DFT results

We ran GGA-PBEsol on YThS2 [R-3m] and found that its volume of the conventional unit cell (hexagonal axes, 12 atoms) is 257.0 Å³ and its volume per atom is 21.42 Å³.
When BeHg2ZnSeTe3 [Pm] is calculated with SCAN+rVV10, the volume of the conventional unit cell (8 atoms) is 221.8 Å³ and the volume per atom is 27.73 Å³.
We ran GGA-PBEsol on ordered Hf0.5Zr0.5Al3 [P4/mmm] and found that its volume of the conventional unit cell (8 atoms) is 136.7 Å³.
When Ba5SrO6 [C2/m] is calculated with r²SCAN, the volume of the conventional unit cell (24 atoms) is 494.1 Å³.
When MnCu2Al Heusler alloy is calculated with GGA-PBEsol, the volume of the conventional unit cell (16 atoms) is 199.5 Å³.
When AgBiSnTe3 [P21/m] is calculated with r2SCAN+rVV10, the volume of the conventional unit cell is 369.6 Å³, the number of formula units Z is 2 and the volume per atom is 30.80 Å³.
When Y3ScCu4 [Im-3m] is calculated with PET-MAD-S 1.6 (machine-learned potential), the volume of the conventional unit cell (16 atoms) is 317.6 Å³ and the volume per atom is 19.85 Å³.
When Mn6GaGe [P-6m2] is calculated with r²SCAN, the volume of the conventional unit cell is 110.6 Å³ and the number of formula units Z is 1.
When Y4N2S2Se [C2/m] is calculated with r²SCAN, the volume of the conventional unit cell is 393.7 Å³ and the number of formula units Z is 2.
We ran r²SCAN on CdSb2O4 [P4_2/mbc] and found that its volume of the conventional unit cell is 499.5 Å³ and its number of atoms in the cell is 28.
We ran r²SCAN on RbOsO3 [P63/mmc] and found that its volume of the conventional unit cell is 277.8 Å³ and its number of formula units Z is 4.
When Y2CuO2I3 [Pm] is calculated with r2SCAN+rVV10, the volume of the conventional unit cell is 399.7 Å³ and the number of atoms in the cell is 16.
When trigonal Se [P3_121] is calculated with r2SCAN+rVV10, the volume of the conventional unit cell is 80.97 Å³ and the number of atoms in the cell is 3.
We ran r²SCAN on LiNbWO6 [R3] and found that its volume of the conventional unit cell (hexagonal axes) is 316.2 Å³ and its number of formula units Z is 3.
When Ba3Ge4 [Immm] is calculated with MACE-MPA-0 (machine-learned potential), the volume of the conventional unit cell (14 atoms) is 441.4 Å³.
We ran GGA-PBE on ZrPtGe [F-43m] and found that its volume of the conventional unit cell is 240.0 Å³, its number of atoms in the cell is 12 and its volume per atom is 20.00 Å³.
We ran r²SCAN on Ag3BiTe3 [R-3] and found that its volume of the conventional unit cell (hexagonal axes, Z = 6) is 1209 Å³.
We ran r2SCAN+U+rVV10 on Fe7Sb10O18Br8 [P-1] and found that its volume of the conventional unit cell is 809.3 Å³, its number of atoms in the cell is 43 and its volume per atom is 18.82 Å³.
When In2MoO6 [Pbcn] is calculated with r²SCAN, the volume of the conventional unit cell is 446.8 Å³, the number of atoms in the cell is 36 and the volume per atom is 12.41 Å³.
When MgTaRuAu [F-43m] is calculated with MACE-MPA-0 (machine-learned potential), the volume of the conventional unit cell (16 atoms) is 263.1 Å³.
We ran Stillinger-Weber (force field) on Zn5HgSe4Te2 [P31m] and found that its volume of the conventional unit cell (12 atoms) is 306.9 Å³.
We ran GGA-PBE on AlSn [P63/mmc] and found that its volume of the conventional unit cell (Z = 2) is 96.82 Å³ and its volume per atom is 24.20 Å³.
We ran PET-MAD-S 1.6+D3(BJ) (machine-learned potential) on Ru4Ge3Si [R3] and found that its volume of the conventional unit cell (hexagonal axes) is 332.3 Å³ and its number of formula units Z is 3.
When HfZrAl4 [P-3m1] is calculated with r²SCAN, the volume of the conventional unit cell (12 atoms) is 208.0 Å³.
We ran r²SCAN on B2 LaZn and found that its volume of the conventional unit cell (2 atoms) is 52.85 Å³.
We ran GGA-PBE on InAl2GaPAs3 [Pm] and found that its volume of the conventional unit cell is 194.4 Å³ and its number of atoms in the cell is 8.
We ran Stillinger-Weber (force field) on Cd3Zn2Se2Te3 [R3m] and found that its volume of the conventional unit cell (hexagonal axes) is 872.2 Å³, its number of formula units Z is 3 and its volume per atom is 29.07 Å³.
When SrRu2O6 [P-31m] is calculated with vdW-DF3-opt2, the volume of the conventional unit cell (Z = 1) is 121.9 Å³.
When Co4PtB3 [I4/mcm] is calculated with r²SCAN, the volume of the conventional unit cell (Z = 4) is 298.9 Å³ and the volume per atom is 9.340 Å³.
When NiAuIn2 [P2/m] is calculated with PET-OMat-S (machine-learned potential), the volume of the conventional unit cell is 243.8 Å³ and the number of formula units Z is 3.
When KB3O5 [P2_1/c] is calculated with SCAN, the volume of the conventional unit cell (108 atoms) is 1282 Å³.
We ran r²SCAN on AgSnTe2 [R-3m] and found that its volume of the conventional unit cell (hexagonal axes) is 333.0 Å³, its number of formula units Z is 3 and its volume per atom is 27.75 Å³.